Computed values

indium suboxide (Pn3̄m) by RPBE → cell volume 140.3 Å³, number of atoms in the cell 6
aurostibite (gold diantimonide) by r2SCAN meta-GGA → cell volume (Z = 4) 305.4 Å³
Al1 Au7 (P2/m) by r2SCAN meta-GGA → cell volume (Z = 1) 137.3 Å³, volume per atom 17.17 Å³
Ni5GeO4(BO3)2 (Pmc21) by r2SCAN+U → cell volume 334.4 Å³, number of atoms in the cell 36